First-principles data

r2SCAN gives Zn2Pd9V in No. 123 a net spin moment of 0.00 Bohr magnetons per atom. r2SCAN+rVV10 gives glassy 34.2Ga2O3·40.3SiO2·25.5WO3 (remark: a learned potential made the glass; this method failed its lab check; its conductivities tend to be low) a κAF at 600 K of 0.628 W/m-K.